{"compound": "CuZn₂AlSe₄", "space_group": "I4̄2m, tetragonal", "method": "an optimally tuned hybrid (PBE-based, with a spin-orbit correction)", "calculated optimally tuned hybrid-functional separation between the lowest direct gap and the fundamental gap [eV]": 0.00}
{"compound": "Zn(C₂H₅N₅)(CO₃)", "space_group": "Pna2₁, orthorhombic", "method": "an optimally tuned hybrid (PBE-based, with a spin-orbit correction)", "calculated optimally tuned hybrid-functional separation between the lowest direct gap and the fundamental gap [eV]": 0.01}
{"compound": "InAlO₃", "space_group": "P6₃/mmc, hexagonal", "method": "an optimally tuned hybrid (PBE-based, with a spin-orbit correction)", "calculated optimally tuned hybrid-functional separation between the lowest direct gap and the fundamental gap [eV]": 0.33}